Calculated properties

We ran r2SCAN+rVV10 on aluminum(001) on top of C49-type titanium disilicide (010) and found that its work of separation is 2.58 J m⁻², its work of adhesion (limited to the metal's work of cohesion) is 2.39 J m⁻², its Young's contact angle is 0 deg and its equilibrium interfacial distance d0 is 1.61 Å.
We ran r2SCAN+D3(BJ) on Zn2SeS [P-4m2] (3 + 3 superlattice) and found that its CBM effective mass is 0.16 mₑ.
When Ag2SeO4 [Fddd] is calculated with r2SCAN + spin-orbit coupling (remark: The undoped crystal's own electrons and holes change the coefficient by 10 μV/K or more up to 10¹⁸ per cm³ at 600 K and up to 10¹⁹ at 900 K, and the second set's often at heavier doping and lower temperature too. Those values, of which some even have their sign reversed, hang on the gap, and on giving electrons and holes the same relaxation time. r2SCAN usually makes a gap too narrow. HSE06 gives these bands a gap of 2.16 eV), the Seebeck coefficient S of the undoped material at 600 K is -626 μV/K and the Seebeck coefficient S of the undoped material at 900 K is -431 μV/K.
We ran r2SCAN on Ca4LaAg5 [P4/mmm] and found that its Vzz at the La nucleus is -6.80 ×10²¹ V/m², its La-site field-gradient asymmetry parameter is 0.00, its magnitude of CQ(La) is 33.9 MHz and its frequency of the uppermost La NQR line is 7.25 MHz.
We ran r2SCAN on Ag3Ga2AlSe6 [I-4] and found that its 1D u_rms(Ag) at 298 K is 0.181 Å, its 1D u_rms(Ga) at 298 K is 0.114 Å, its 1D u_rms(Al) at 298 K is 0.112 Å and its 1D u_rms(Se) at 298 K is 0.123 Å.
When SrZn2P2 [P-3m1] is calculated with r2SCAN + spin-orbit coupling (remark: The undoped crystal's own electrons and holes change the coefficient by 10 μV/K or more up to 10¹⁸ per cm³ at 900 K, and the second set's often at heavier doping and lower temperature too. Those values hang on the gap, and on giving electrons and holes the same relaxation time. r2SCAN usually makes a gap too narrow. HSE06 gives these bands a gap of 1.45 eV), the Seebeck coefficient S of the undoped material at 600 K is -165 μV/K and the Seebeck coefficient S of the undoped material at 900 K is -138 μV/K.
We ran r2SCAN+rVV10 on amorphous (Ta2O5)0.408(PbO)0.592 (remark: a learned potential made the glass; this method failed its lab check; its conductivities tend to be low) and found that its κAF at 100 K is 0.267 W/mK, its κAF at 150 K is 0.351 W/mK, its κAF at 200 K is 0.413 W/mK, its κAF at 250 K is 0.458 W/mK, its κAF at 400 K is 0.533 W/mK and its κAF at 500 K is 0.557 W/mK.
When Ti2Si [P-62m] is calculated with HSE06, the calculated band gap is 0.00 eV.
We ran r2SCAN on MgZnSe2 [Pmc21] (remark: without LO-TO splitting) and found that its ω_max(Γ) is 294 1/cm.
When Li2MnRh2O5 [P3m1] is calculated with r2SCAN+U, the elastic shear modulus is 43 GPa and the elastic modulus is 116 GPa.
We ran r2SCAN+rVV10 on PuOI [P4/nmm] and found that its magnitude of CQ(I) is 70.4 MHz and its frequency of the uppermost I NQR line is 20.4 MHz.
When HgV2O6 [Pbca] is calculated with r2SCAN, the electron effective mass along a is 1.8 mₑ, the electron effective mass along b is 8.3 mₑ and the effective mass of electrons along the crystallographic c axis is 9.8 mₑ.
We ran r2SCAN+U on Rb2Mn(HPO4)(H2PO4)F2 [P21] and found that its distance to the convex hull is 0.0 meV per atom and its ρ is 3.34 g cm⁻³.
When CaSc2Se4 [P2/m] is calculated with r2SCAN+rVV10, the average volume per atom is 25.1 Å³/atom.
When NbPd6Zn [P4/mmm] is calculated with r2SCAN, the imaginary part of the interband dielectric function at 0.5 eV is 18, the imaginary part of the interband dielectric function at 0.75 eV is 22, the imaginary part of the interband dielectric function at 1 eV is 39, the imaginary part of the interband dielectric function at 1.25 eV is 45, the imaginary part of the interband dielectric function at 1.5 eV is 42 and the imaginary part of the interband dielectric function at 2 eV is 39.
We ran vdW-DF2 on TiNb2Mo3 [Cmm2] ((100) biaxial strain, ε = +3.6%) and found that its average volume per atom is 18.4 Å³/atom.